Simulation summary

Crystal & Symmetry & Case & Method & Result \\
\hline
Na$_4$OsH$_6$ & R$\bar{3}$c, #167 & at 300 K & DFT (r2SCAN) & wavenumber below which vibrational modes carry 50% of the heat current 46 cm-1; wavenumber below which vibrational modes carry 90% of the heat current 103 cm-1 \\
Al$_4$Cr$_2$O$_9$ & P$\bar{3}$c1, #165 & at 600 K & r2SCAN+U & wavenumber below which vibrational modes carry 50% of the heat current 120 cm-1; wavenumber below which vibrational modes carry 90% of the heat current 305 cm-1 \\
Ta & Im-3m & at 300 K & DFT (r2SCAN) & wavenumber below which vibrational modes carry 50% of the heat current 107 cm-1; wavenumber below which vibrational modes carry 90% of the heat current 141 cm-1 \\
potassium silver carbonate & Ibca, #73 & at 300 K & DFT (r2SCAN) & wavenumber below which vibrational modes carry 50% of the heat current 38 cm-1 \\
AgScW$_2$O$_8$ & C2/c, #15 & at 300 K & DFT (r2SCAN) & wavenumber below which vibrational modes carry 50% of the heat current 53 cm-1; wavenumber below which vibrational modes carry 90% of the heat current 267 cm-1 \\
MgBeSn$_2$P$_4$ & I$\bar{4}$, #82 & at 600 K & DFT (r2SCAN) & wavenumber below which vibrational modes carry 50% of the heat current 51 cm-1; wavenumber below which vibrational modes carry 90% of the heat current 107 cm-1 \\
La3Cu3Bi4 & I-43d & at 600 K & r2SCAN+rVV10 & wavenumber below which vibrational modes carry 50% of the heat current 42 cm-1; wavenumber below which vibrational modes carry 90% of the heat current 84 cm-1 \\
Ca$_2$BiTaO$_6$ & Cmc2$_1$, #36 & at 300 K & DFT (r2SCAN) & wavenumber below which vibrational modes carry 50% of the heat current 40 cm-1; wavenumber below which vibrational modes carry 90% of the heat current 353 cm-1 \\